Simulation summary

Calculations on a freestanding sheet of TaSnPt2Se8 in Pm, No. 6 (2-layer) with optPBE-vdW yield a DOS near EF (about ±0.2 eV) of 0.280 states/eV per atom.
With r²SCAN, we obtain for Zr2Co2In in P4/mbm, No. 127 a Fermi-level DOS projected onto Zr 4d orbitals (per eV per Zr atom) of 0.90, a Fermi-level DOS projected onto Co 3d orbitals (per eV per Co atom) of 0.54, a Fermi-level DOS projected onto In 5s orbitals (per eV per In atom) of 0.024 and a Fermi-level DOS projected onto In 5p orbitals (per eV per In atom) of 0.32.
Calculations on holes in Zn3BeS4 in I-42m with HSE06 with spin–orbit coupling yield a peak thermoelectric power factor per relaxation time at 300 K of 17 ×10¹⁰ W/(m K² s), a peak thermoelectric power factor per relaxation time at 600 K of 49 ×10¹⁰ W/(m K² s) and a peak thermoelectric power factor per relaxation time at 900 K of 86 ×10¹⁰ W/(m K² s).
Calculations on Cd2MnPN4 in Amm2 (on the lattice of Zn2MnPN4) with r²SCAN yield a magnetization M of 0.00 Bohr magnetons per atom.